{"compound": "magnesium gallium nitride Mg3GaN3", "space_group": "P4/mmm, #123", "method": "GGA-PBEsol", "wavenumber of the lowest-lying optical phonon at the Brillouin zone centre (negative if imaginary) [cm-1]": 130.9}
{"compound": "AgH4MoNSe4", "space_group": "I-4, #82", "method": "rVV10", "wavenumber of the lowest-lying optical phonon at the Brillouin zone centre (negative if imaginary) [cm-1]": -171.7}
{"compound": "Ba-Zn-Pb-Ga compound BaZnPbGa2", "space_group": "Imm2, #44", "method": "PET-OMAD-S (machine-learned potential)", "wavenumber of the lowest-lying optical phonon at the Brillouin zone centre (negative if imaginary) [cm-1]": 43.07}
{"compound": "Al7N2P4As", "space_group": "R3m, #160", "method": "PET-OMat-S (machine-learned potential)", "wavenumber of the lowest-lying optical phonon at the Brillouin zone centre (negative if imaginary) [cm-1]": 49.23}
{"compound": "calcium indium oxide CaIn2O4", "space_group": "Cmcm, #63", "system": "+1.5% (100) biaxial strain, out-of-plane dimension fixed", "method": "GGA-PBEsol", "wavenumber of the lowest-lying optical phonon at the Brillouin zone centre (negative if imaginary) [cm-1]": 49.04}
{"compound": "MgCoGe", "space_group": "P4/nmm", "method": "GGA-PBEsol", "wavenumber of the lowest-lying optical phonon at the Brillouin zone centre (negative if imaginary) [cm-1]": 141.9}
{"compound": "GeC", "space_group": "R3m, #160", "method": "GGA-PBEsol", "wavenumber of the lowest-lying optical phonon at the Brillouin zone centre (negative if imaginary) [cm-1]": 20.43}
{"compound": "ordered MgScMo0.5W0.5O4", "space_group": "C2/m, #12", "system": "ε_[010] = +0.75%, uniaxial", "method": "PET-OMat-S (machine-learned potential)", "remark": "not the ground state; doubtful: it relaxed to a cell whose proportions differ from the given one's by over 8%", "wavenumber of the lowest-lying optical phonon at the Brillouin zone centre (negative if imaginary) [cm-1]": 120.6}
{"compound": "wurtzite-stannite CdCu2SiSe4", "system": "ε_[010] = +1%, uniaxial", "method": "r²SCAN", "wavenumber of the lowest-lying optical phonon at the Brillouin zone centre (negative if imaginary) [cm-1]": 41.31}
{"compound": "hcp Cd", "space_group": "P63/mmc, #194", "method": "GGA-PBEsol", "wavenumber of the lowest-lying optical phonon at the Brillouin zone centre (negative if imaginary) [cm-1]": 35.93}
{"compound": "W3MoSe8", "space_group": "P-6m2", "system": "-1.2% biaxial strain in the (0001) plane", "method": "r2SCAN+rVV10", "wavenumber of the lowest-lying optical phonon at the Brillouin zone centre (negative if imaginary) [cm-1]": 15.42}
{"compound": "sodium magnesium tin selenide Na2MgSnSe4", "space_group": "I-4, #82", "system": "P = 1 GPa", "method": "r²SCAN", "wavenumber of the lowest-lying optical phonon at the Brillouin zone centre (negative if imaginary) [cm-1]": 56.88}